LDA predicts that rhombohedral Co3Ag3Sn2 in R3m, #160 has a volume of the conventional unit cell (hexagonal axes, 24 atoms) of 384.2 Å³ and a volume per atom of 16.01 Å³.

r2SCAN predicts that PtGe13Si17P in P1 has a volume of the conventional unit cell (Z = 1) of 672.3 Å³.

PET-OMAD-S (machine-learned potential) predicts that triclinic GaPSSe3 in P1, #1 has a volume of the conventional unit cell of 146.5 Å³, a number of atoms in the cell of 6 and a volume per atom of 24.42 Å³.

r2SCAN predicts that orthorhombic AgMg2InS4 in Cmmm, #65 has a volume of the conventional unit cell of 302.4 Å³ and a number of formula units Z of 2.

r2SCAN predicts that Ba(BrO3)2 in Fdd2 has a volume of the conventional unit cell (72 atoms) of 1305 Å³.

rVV10 gives W2NbVTe8 in Imm2 a volume of the conventional unit cell of 650.7 Å³, a number of atoms in the cell of 24 and a volume per atom of 27.11 Å³.

r2SCAN gives A7 Sb a volume of the conventional unit cell (hexagonal axes, 6 atoms) of 188.9 Å³ and a volume per atom of 31.48 Å³.

SCAN gives monoclinic Sn2Ge5Si in Pm, #6 a volume of the conventional unit cell of 404.8 Å³, a number of formula units Z of 2 and a volume per atom of 25.30 Å³.

PBEsol gives cubic Sn2HfRuO6 in Fm-3m, #225 a volume of the conventional unit cell of 512.5 Å³, a number of atoms in the cell of 40 and a volume per atom of 12.81 Å³.

PBEsol predicts that cubic ScTe in Fm-3m, #225 has a volume of the conventional unit cell (Z = 4) of 196.0 Å³ and a volume per atom of 24.50 Å³.

LDA predicts that Ba in Im-3m has a volume of the conventional unit cell of 108.6 Å³ and a number of atoms in the cell of 2.

r2SCAN+rVV10 predicts that orthorhombic Tl2BaPaCl8 in Pmmm, #47 has a volume of the conventional unit cell (Z = 1) of 365.2 Å³ and a volume per atom of 30.43 Å³.

PBEsol gives TiGeSi2O8 in Immm a volume of the conventional unit cell of 212.9 Å³ and a number of atoms in the cell of 24.

PBEsol predicts that InNiSb in F-43m has a volume of the conventional unit cell of 236.9 Å³ and a number of formula units Z of 4.

PBE predicts that orthorhombic ScCoPd in Imma, #74 has a volume of the conventional unit cell (12 atoms) of 187.7 Å³.

r2SCAN predicts that tetragonal CaNb4Pd2 in I4/mmm, #139 has a volume of the conventional unit cell (Z = 2) of 263.3 Å³.

r2SCAN predicts that hexagonal Zr5MnBi3 in P-62m, #189 has a volume of the conventional unit cell of 401.8 Å³, a number of atoms in the cell of 18 and a volume per atom of 22.32 Å³.

r2SCAN+rVV10 gives Mn2Sb2S5 in C2/m a volume of the conventional unit cell (18 atoms) of 389.9 Å³ and a volume per atom of 21.66 Å³.

HSE06 gives monoclinic Pb4SnS5 in C2/m, #12 a volume of the conventional unit cell of 523.7 Å³ and a number of formula units Z of 2.

PBEsol gives orthorhombic RuIrCo6 in Pmm2, #25 a volume of the conventional unit cell (8 atoms) of 90.80 Å³ and a volume per atom of 11.35 Å³.

PW91 gives trigonal InScN2 in P3m1, #156 a volume of the conventional unit cell (4 atoms) of 61.64 Å³.

r2SCAN gives Ca2SnS3 in P-3m1 a volume of the conventional unit cell of 143.6 Å³ and a number of atoms in the cell of 6.

r2SCAN gives monoclinic CoCuAl5 in Cm, #8 a volume of the conventional unit cell (Z = 2) of 194.9 Å³ and a volume per atom of 13.92 Å³.

PBEsol gives monoclinic MgV2O6 in C2/m, #12 (remark: doubtful: this method may have relaxed the cell to another structure than the given one) a volume of the conventional unit cell (18 atoms) of 236.9 Å³.